At the r²SCAN level, RuMgGe4 (I4/mcm) shows a cell volume (Z = 4) of 406.3 Å³ and a volume per atom of 16.93 Å³.
According to PBEsol, Hf2WAl3 (R-3m) has a cell volume (hexagonal axes) of 309.7 Å³, a number of atoms in the cell of 18 and a volume per atom of 17.21 Å³.
According to PET-OMAD-S (machine-learned potential), LaScP2 (P4/mmm) has a cell volume (Z = 1) of 92.13 Å³.
At the WC level, LiNaK2SSe (Pmm2) shows a cell volume of 149.4 Å³ and a number of atoms in the cell of 6.
At the r²SCAN level, ordered In0.125Ga0.875N (F-43m) shows a cell volume (64 atoms) of 760.3 Å³.
At the BLYP level, TiWAl2 (P4/mmm) shows a cell volume (4 atoms) of 65.18 Å³.
At the PET-OMat-S (machine-learned potential) level, SnLiKN2 (P-4m2) shows a cell volume of 88.10 Å³, a number of atoms in the cell of 5 and a volume per atom of 17.62 Å³.
At the MACE-MPA-0 (machine-learned potential) level, ordered Si2.5Ge0.5N4 (Pm) shows a cell volume of 152.7 Å³ and a number of atoms in the cell of 14.
According to r²SCAN, Zn2MnSc3 (P4/mmm) has a cell volume of 112.8 Å³ and a number of formula units Z of 1.
At the r2SCAN+U level, MoVTlCl6 (P3m1) shows a cell volume of 263.8 Å³, a number of atoms in the cell of 9 and a volume per atom of 29.31 Å³.
At the r2SCAN+U level, Mn7LaBa16O32 (C2/m) shows a cell volume (Z = 2) of 1709 Å³ and a volume per atom of 15.26 Å³.
According to HSEsol, ZnSi3P2 (Cmc2_1) has a cell volume of 458.4 Å³, a number of formula units Z of 4 and a volume per atom of 19.10 Å³.
According to rigid-ion Morse (force field), Sr2GeO4 (I4/mmm) has a cell volume (14 atoms) of 184.0 Å³ and a volume per atom of 13.14 Å³.
At the HSE06 level, InBr (Fm-3m) shows a cell volume (Z = 4) of 300.6 Å³.
At the PET-OMat-S (machine-learned potential) level, Ni2FeSb (Fm-3m) (remark: not the ground state) shows a cell volume (16 atoms) of 216.2 Å³.
At the HSE06 level, Sb2O5 (P4_2/mnm) shows a cell volume of 377.7 Å³ and a number of atoms in the cell of 28.
According to rev-vdW-DF2, Ga3AlTe3Se (Cm) has a cell volume of 468.9 Å³ and a number of formula units Z of 2.
At the r2SCAN+rVV10 level, zinc-blende InAs (F-43m) shows a cell volume of 225.0 Å³ and a number of atoms in the cell of 8.
At the PET-OMAD-S (machine-learned potential) level, alpha-MgSO4 shows a cell volume (24 atoms) of 266.9 Å³.
According to SevenNet-l3i5 (machine-learned potential), InNaRbKF6 (F-43m) has a cell volume (Z = 4) of 679.8 Å³ and a volume per atom of 17.00 Å³.
According to r2SCAN+SOC, HfZr3CN3 (P4mm) has a cell volume (Z = 1) of 97.51 Å³ and a volume per atom of 12.19 Å³.
According to PET-MAD-S 1.6 (machine-learned potential), Pb4MgS5 (Immm) has a cell volume of 501.2 Å³ and a number of atoms in the cell of 20.
At the HSE06 level, BiGa2Co4Nb4Sb (I-4) shows a cell volume (Z = 2) of 392.5 Å³.
According to vdW-DF-cx, TaSc2S6 (R-3) has a cell volume (hexagonal axes, Z = 3) of 550.3 Å³.
At the r2SCAN+U level, LaCoO3 (Pnma) shows a cell volume of 230.4 Å³, a number of formula units Z of 4 and a volume per atom of 11.52 Å³.
According to HISS, Ta2NbC2 (R-3m) has a cell volume (hexagonal axes) of 188.5 Å³, a number of formula units Z of 3 and a volume per atom of 12.56 Å³.
According to r2SCAN+rVV10, KHf2S4 (P2/m) has a cell volume (7 atoms) of 171.8 Å³.
According to PET-OMAD-S (machine-learned potential), B11 AuTi (P4/nmm) has a cell volume of 65.57 Å³ and a number of formula units Z of 2.
At the SevenNet-l3i5 (machine-learned potential) level, Ca2PF (Pmmn) shows a cell volume (8 atoms) of 176.3 Å³ and a volume per atom of 22.03 Å³.
At the LDA level, WSi2C3 (P3m1) shows a cell volume (6 atoms) of 65.55 Å³ and a volume per atom of 10.92 Å³.
At the r²SCAN level, CuVCl2F (C2/m) shows a cell volume of 178.0 Å³ and a number of atoms in the cell of 10.
At the r²SCAN level, Ga7C (P2_1/c) shows a cell volume (Z = 8) of 1204 Å³.